β-sodium aluminate by DFT-r2SCAN → upper limit of the energy barrier to polarisation reversal 83.1 meV atom⁻¹, upper limit on the depth of the polar energy well 83.1 meV atom⁻¹, upper limit on the intrinsic ferroelectric switching field Esw 287 MV/cm, energy of the nonpolar reference structure relative to the polar phase 83.1 meV atom⁻¹
LaWBO6 (P21) by DFT-r2SCAN → upper limit of the energy barrier to polarisation reversal 141 meV atom⁻¹, upper limit on the depth of the polar energy well 75.5 meV atom⁻¹, upper limit on the intrinsic ferroelectric switching field Esw 81.3 MV/cm, energy of the nonpolar reference structure relative to the polar phase 141 meV atom⁻¹